DFT results

With r2SCAN+rVV10, we obtain for CoTeI (space group Pmmn) (at 1 GPa) a longest Co–neighbour distance in the first coordination sphere of 2.580 Å and a volumetric change of -3.728 %.